Computed values

1. Au2ZnGa (C2/c): r2SCAN meta-GGA main component Vzz of the EFG tensor at Zn 4.06 ×10²¹ V/m², EFG asymmetry (Zn) 0.24, unsigned quadrupole coupling constant (QCC) of Zn 12.0 MHz, Zn NQR frequency ν_NQR (highest line) 3.55 MHz, main component Vzz of the EFG tensor at Ga 5.02 ×10²¹ V/m², EFG asymmetry (Ga) 0.11
2. ordered Ba0.25Ca0.75Zn (P4/mmm): r2SCAN meta-GGA main component Vzz of the EFG tensor at Ba 2.87 ×10²¹ V/m², EFG asymmetry (Ba) 0.00, unsigned quadrupole coupling constant (QCC) of Ba 16.4 MHz, Ba NQR frequency ν_NQR (highest line) 8.18 MHz, main component Vzz of the EFG tensor at Zn 1.39 ×10²¹ V/m², EFG asymmetry (Zn) 0.61